* RuPbTeO$_6$ (space group P312, trigonal): LDA theoretical ε(lowest unoccupied) − ε(highest occupied) 0.000 eV
* double perovskite ReCoBa$_2$O$_6$, point defect $\mathrm{Nb_{Re}}$, on 1 of 4 sublattice sites: PBEsol (remark: not the ground state) theoretical ε(lowest unoccupied) − ε(highest occupied) 0.000 eV
* Pt$_4$HfS$_2$Se$_8$, point defect $\mathrm{Br_{Se}}$ (site 6 of 8) in a sheet, on 1 of 16 sublattice sites: PBEsol theoretical ε(lowest unoccupied) − ε(highest occupied) 0.000 eV
* Li7AuN2 (space group Cmmm), neutral Li vacancy (12-fold site), 40-atom cell: PBEsol+SOC theoretical ε(lowest unoccupied) − ε(highest occupied) 0.000 eV
* Ca-Mn-Bi compound CaMn$_2$Bi$_2$ (space group P$\bar{3}$m1, trigonal), neutral point defect $\mathrm{V_{Mn}}$, 30-atom supercell: LDA (remark: doubtful: the moment doesn't fit the electron count, so bands are partly filled on this k-mesh) theoretical ε(lowest unoccupied) − ε(highest occupied) 0.000 eV
* CsAgO (space group I4/mmm), neutral Cs vacancy, 36-atom cell: DD-RSH-CAM theoretical ε(lowest unoccupied) − ε(highest occupied) 2.196 eV, cell spin magnetic moment 1 μ_B, maximum site-projected spin moment 0.826 μ_B
* chalcopyrite silver gallium sulfide (space group I$\bar{4}$2d, tetragonal), point defect $\mathrm{Mo_{Ga}}$, on 1 of 10 sublattice sites: r2SCAN theoretical ε(lowest unoccupied) − ε(highest occupied) 0.388 eV
* Sn5Si7 (space group Pmm2): r2SCAN+rVV10 theoretical ε(lowest unoccupied) − ε(highest occupied) 0.000 eV
* ordered Sn$_{0.375}$Ge$_{0.3125}$Si$_{0.3125}$ (space group P3m1, trigonal): mBEEF theoretical ε(lowest unoccupied) − ε(highest occupied) 0.000 eV
* Cs$_3$H$_2$Br (space group P$\bar{3}$m1, trigonal), point defect $\mathrm{Ba_{Cs}}$ (next to 6 H), on 1 of 12 sublattice sites: HSE06 theoretical ε(lowest unoccupied) − ε(highest occupied) 0.000 eV
* Hg7Se3Te4 (space group Cm), neutral Hg vacancy (site 4 of 7), 42-atom cell: HSE06 theoretical ε(lowest unoccupied) − ε(highest occupied) 0.000 eV
* ordered BiSbSe$_{1.5}$Te$_{1.5}$ (space group C2/m, monoclinic), neutral point defect $\mathrm{Bi_{Se}}$ (6-fold site), 30-atom supercell: PBEsol+D3(BJ) theoretical ε(lowest unoccupied) − ε(highest occupied) 0.000 eV